AM05 predicts that MgIrNi2C in P4/mmm has a cell volume of 58.22 Å³, a number of atoms in the cell of 5 and a volume per atom of 11.64 Å³.
r2SCAN gives B7N5P2 in #119 a cell volume (28 atoms) of 206.9 Å³.
optB86b-vdW predicts that Sc4Bi2AsTe in #65 has a cell volume of 395.3 Å³ and a number of formula units Z of 2.
vdW-DF3-opt1 predicts that MgZn3S2Te2 in #160 has a cell volume (hexagonal axes, 24 atoms) of 590.3 Å³.
r2SCAN gives Sc12ZnIn3 in #123 a cell volume of 362.9 Å³ and a number of atoms in the cell of 16.
HSE06 gives YCd2SbO6 in R3 a cell volume (hexagonal axes) of 400.2 Å³ and a number of atoms in the cell of 30.
SOGGA gives Ni4MgSb in #12 a cell volume of 152.0 Å³ and a number of atoms in the cell of 12.
HSE06 gives BaSrZnWO6 in #216 a cell volume of 519.2 Å³ and a number of atoms in the cell of 40.